First-principles data

Crystal & Space group & Case & Theory & Remark & Surface EA (semi-local DFT) [eV] & E$_{vac}$ − E$_{VBM}$ (semilocal DFT) [eV] \\
\hline
TmLuO$_{2}$(O$_{2}$) & P-1, no. 2 & (11-1) surface & r²SCAN+rVV10 & 4f levels left out & 1.88 & 5.61 \\
BaCu$_{2}$GeS$_{4}$(10-12) & P3$_{1}$21, no. 152 & - & r²SCAN+rVV10 & - & 3.41 & 4.93 \\
NaPrTe$_{2}$(100) & I4$_{1}$/amd, no. 141 & - & r²SCAN+rVV10 & 4f levels left out & 3.62 & 4.89 \\